O3 Pb1 Ru1 (space group No. 11) was studied in SCAN+rVV10, where its cell volume (Z = 2) equals 130.5 Å³. Hg1 Pt1 Sb1 (space group No. 216) was studied in r2SCAN+rVV10, where its cell volume (12 atoms) equals 266.3 Å³ and its volume per atom equals 22.19 Å³.